DFT results

According to r2SCAN+rVV10, C21H28N2O6 in P1, #1 has a unit cell volume (Z = 1) of 483.4 Å³.
At the rigid-ion Morse (force field) level, Zn2Sc3AlO8 in R-3m, #166 shows a unit cell volume (hexagonal axes, 42 atoms) of 473.4 Å³ and a volume per atom of 11.27 Å³.
At the PET-MAD-S 1.6 (machine-learned potential) level, GeSiO4 in P-42_1m, #113 shows a unit cell volume of 102.4 Å³ and a number of atoms in the cell of 12.
At the MS1 level, KAgRbIrH6 in F-43m, #216 shows a unit cell volume of 564.5 Å³, a number of formula units Z of 4 and a volume per atom of 14.11 Å³.
According to PET-MAD-S 1.6 (machine-learned potential), HfNb3PtIn in P1, #1 has a unit cell volume of 221.3 Å³, a number of formula units Z of 2 and a volume per atom of 18.44 Å³.
At the PBEsol level, NiPtAgCuAl4 in Pmm2 shows a unit cell volume (8 atoms) of 112.3 Å³ and a volume per atom of 14.04 Å³.
According to r²SCAN, Ag4NiFe3O8 in C2/m has a unit cell volume of 387.5 Å³, a number of atoms in the cell of 32 and a volume per atom of 12.11 Å³.
At the r²SCAN level, NaCaLuF6 in P3, #143 shows a unit cell volume (Z = 1) of 106.4 Å³.
According to PBEsol, RhTe in P6_3/mmc, #194 has a unit cell volume (Z = 2) of 77.87 Å³ and a volume per atom of 19.47 Å³.
According to BLYP, InGaMo2O8 in P-3m1, #164 has a unit cell volume of 223.2 Å³ and a number of formula units Z of 1.
At the r2SCAN+rVV10 level, Ni2GaSb in Pmn21 shows a unit cell volume of 118.9 Å³, a number of atoms in the cell of 8 and a volume per atom of 14.86 Å³.
According to r2SCAN+D3, BaEu2ZnO5 in Pnma has a unit cell volume of 515.5 Å³ and a number of atoms in the cell of 36.
At the HSE06 level, cubic double perovskite Sr2MnWO6 in Fm-3m shows a unit cell volume of 520.3 Å³ and a number of atoms in the cell of 40.
At the PET-OMat-S (machine-learned potential) level, Li2AgSn2 in I4_1/amd, #141 shows a unit cell volume of 432.0 Å³, a number of atoms in the cell of 20 and a volume per atom of 21.60 Å³.
At the HSE06 level, Sr2Fe2O5 in Fmmm, #69 shows a unit cell volume of 980.6 Å³ and a number of atoms in the cell of 72.
At the PBE level, HfTa2C3 in P-3m1, #164 shows a unit cell volume (Z = 1) of 69.82 Å³.
According to PBEsol, In2BiSb in P-4m2, #115 has a unit cell volume (4 atoms) of 145.1 Å³.
At the r²SCAN level, MgIr2Al in Fm-3m, #225 shows a unit cell volume (Z = 4) of 222.2 Å³.
At the PBE level, MoTeBr in F-43m, #216 shows a unit cell volume of 1236 Å³ and a number of formula units Z of 16.
At the r²SCAN level, Ba2ScNbO6 in P4/mmm, #123 shows a unit cell volume (Z = 1) of 140.4 Å³.
At the PBE+U level, SrNbNi4O8 in P4/m, #83 shows a unit cell volume (Z = 1) of 167.7 Å³.
According to PET-OMAD-S+D3(BJ) (machine-learned potential), SrScAgSeTe2 in Cmcm, #63 has a unit cell volume of 591.8 Å³, a number of atoms in the cell of 24 and a volume per atom of 24.66 Å³.
According to r²SCAN, Pt6Ag2Zn in Fmmm, #69 has a unit cell volume (Z = 4) of 555.5 Å³.
At the r²SCAN level, La2GeAs in I4_1/amd, #141 shows a unit cell volume of 483.0 Å³ and a number of atoms in the cell of 16.
According to LDA, Tl3BiTe4 in I4/mmm has a unit cell volume of 503.9 Å³ and a number of formula units Z of 2.
According to r²SCAN, In6AlGaTe8 in Amm2, #38 has a unit cell volume of 1056 Å³ and a number of atoms in the cell of 32.
According to r²SCAN, MnVO4 in Pmc2_1, #26 has a unit cell volume (Z = 2) of 124.7 Å³ and a volume per atom of 10.39 Å³.
At the r²SCAN level, Cu2ZnGeSe4 in I-4 shows a unit cell volume of 348.3 Å³, a number of formula units Z of 2 and a volume per atom of 21.77 Å³.
According to r²SCAN, Zn2Sn2GeO8 in C2 has a unit cell volume of 303.4 Å³ and a number of atoms in the cell of 26.
According to PBEsol, AlB2Sb3 in P3m1 has a unit cell volume (6 atoms) of 127.2 Å³ and a volume per atom of 21.20 Å³.
At the r²SCAN level, Mg3CrN4 in C2/m shows a unit cell volume of 370.5 Å³ and a number of formula units Z of 4.
At the PET-MAD-S 1.6 (machine-learned potential) level, Sr2AuN in Cmcm shows a unit cell volume (16 atoms) of 376.4 Å³.